Calculated properties

r2SCAN+U gives MoYO₃ (No. 62) (remark: without scattering by spins) an a-axis lattice thermal conductivity κ_lat at 300 K (r2SCAN+U, phonon BTE) of 2.08 W m-1 K-1, a b-axis lattice thermal conductivity κl at T = 300 K from Boltzmann transport theory at the r²SCAN+U level of 2.07 W m-1 K-1, a c-axis lattice thermal conductivity at 300 K from the Boltzmann transport equation with r2SCAN+U of 1.71 W m-1 K-1, a lattice thermal conductivity along the most conductive direction at 300 K (BTE, r2SCAN+U) of 2.08 W m-1 K-1 and a r2SCAN+U BTE mean phonon thermal conductivity at 300 K neglecting phonon-isotope scattering of 1.96 W m-1 K-1. r2SCAN+U+rVV10 predicts that V₂Mg₃O₈ (No. 64) has an a-axis lattice thermal conductivity κ_lat at 300 K (r2SCAN+U, phonon BTE) of 10.47 W m-1 K-1, a b-axis lattice thermal conductivity κl at T = 300 K from Boltzmann transport theory at the r²SCAN+U level of 9.27 W m-1 K-1, a c-axis lattice thermal conductivity at 300 K from the Boltzmann transport equation with r2SCAN+U of 11.65 W m-1 K-1, a relative weight of four-phonon processes in the scattering of heat-conducting phonons at 300 K (r2SCAN+U Boltzmann transport) of 3.2 %, a phonon mean free path at 50% cumulative lattice thermal conductivity at 300 K (BTE, r2SCAN+U) of 45.6 nm and a r2SCAN+U BTE mean phonon thermal conductivity at 300 K neglecting phonon-isotope scattering of 10.52 W m-1 K-1.